## Cu1 Pt3 Y2 (No. 166)
LDA results
unit cell volume (hexagonal axes, 18 atoms): 308.9 Å³
volume per atom: 17.16 Å³

## Co2 Fe1 Pd5 (No. 6)
PBEsol results
unit cell volume (Z = 1): 106.6 Å³

## Pt1 Ta3 (No. 223)
r²SCAN results
unit cell volume: 137.7 Å³
number of atoms in the cell: 8

## Pt12 Sc1 Sn3 (No. 123)
r²SCAN results
unit cell volume (Z = 1): 258.6 Å³

## NdTaO4 (I222)
PBEsol results
unit cell volume (Z = 10): 839.4 Å³
volume per atom: 13.99 Å³

## NbSi5C3Ge3 (P3m1)
PBEsol results
unit cell volume (Z = 1): 173.0 Å³

## Mn6FeAlO2 (Fm-3m)
r²SCAN results
unit cell volume (40 atoms): 499.5 Å³

## Mn1 S1 Se1 Zn1 (No. 156)
PBE results
unit cell volume (Z = 4): 367.1 Å³

## distrontium silicate (No. 164)
r²SCAN results
unit cell volume (14 atoms): 229.9 Å³
volume per atom: 16.42 Å³

## Ag3 Hg2 In1 (No. 13)
PBEsol results
unit cell volume: 227.0 Å³
number of formula units Z: 2

## cubic perovskite RbBeH3
r²SCAN results
unit cell volume: 52.70 Å³
number of formula units Z: 1

## gamma-InSe (R3m)
PBEsol results
unit cell volume (hexagonal axes, Z = 6): 352.1 Å³